PET-OMAD-S (machine-learned potential) run on Bi4Mg5Sr (space group P-3m1, No. 164) finished: unit cell volume = 294.2 Å³, number of atoms in the cell = 10, volume per atom = 29.42 Å³
DFT-HSE06 run on rubidium tellurite (Rb2TeO3) (space group P-3m1, No. 164) finished: unit cell volume (Z = 2) = 287.3 Å³
PET-OMat-S (machine-learned potential) run on GaInAs2 (space group R-3m, No. 166) finished: unit cell volume (hexagonal axes) = 654.8 Å³, number of atoms in the cell = 24
DFT-r2SCAN run on PuAl2 (space group Fd-3m) finished: unit cell volume = 480.5 Å³, number of atoms in the cell = 24, volume per atom = 20.02 Å³
r2SCAN+rVV10 run on NbCr2YS6 (space group R-3, No. 148) finished: unit cell volume (hexagonal axes) = 609.9 Å³, number of atoms in the cell = 30
MACE-MPA-0 (machine-learned potential) run on LuBiAl2O6 (space group P4/mmm) finished: unit cell volume (Z = 1) = 104.4 Å³
r2SCAN+rVV10 run on C13H12AlCl3N2 (space group P-1) finished: unit cell volume = 721.7 Å³, number of formula units Z = 2
DFT-r2SCAN run on L12 Ni3Pt (space group Pm-3m, No. 221) finished: unit cell volume (4 atoms) = 47.60 Å³
DFT-PBEsol run on ZnZrMg (space group P4/nmm, No. 129) finished: unit cell volume = 114.5 Å³, number of formula units Z = 2
DFT-r2SCAN run on OsBe8Zn7S16 (space group P1, No. 1) finished: unit cell volume (32 atoms) = 541.1 Å³, volume per atom = 16.91 Å³
PET-OMAD-S (machine-learned potential) run on SiGe2P4 (space group P21/m, No. 11) finished: unit cell volume (14 atoms) = 310.4 Å³, volume per atom = 22.17 Å³
BEEF-vdW run on NiHf4Sb (space group P4/mcc, No. 124) finished: unit cell volume (Z = 2) = 244.3 Å³, volume per atom = 20.36 Å³
DFT-r2SCAN run on Sr2ZnS3 (space group Pnma) finished: unit cell volume = 567.6 Å³, number of formula units Z = 4, volume per atom = 23.65 Å³
DFT-PBEsol run on defect chalcopyrite Al2CdTe4 (space group I-4, No. 82) finished: unit cell volume = 442.0 Å³, number of formula units Z = 2, volume per atom = 31.57 Å³
PET-OMAD-S (machine-learned potential) run on cadmium(II) sulfide (CdS) (space group P63/mmc, No. 194) finished: unit cell volume = 80.13 Å³, number of formula units Z = 2
DFT-r2SCAN run on TaHfLuO6 (space group P-1, No. 2) finished: unit cell volume = 213.1 Å³, number of atoms in the cell = 18, volume per atom = 11.84 Å³